r2SCAN + SOC gives Rb₂Yb₂BiP (P4mm) a r2SCAN gap with the coupling of 0.00 eV.
r2SCAN + SOC gives C13H13N3O4 (Pc) a r2SCAN gap with the coupling of 1.94 eV.
r2SCAN + SOC predicts that C₁₄H₁₁BrClNO (P-1) has a r2SCAN gap with the coupling of 2.28 eV.
r2SCAN + SOC gives La₂ZnPtO₆ (C2/m) a r2SCAN gap with the coupling of 2.13 eV.